First-principles data

| Compound | Symmetry | Theory | Asymmetry parameter of the electric field gradient at Sn |
|---|---|---|---|
| LiMgPd₄Sn₂ | R3̄m, #166 | r²SCAN | 0.00 |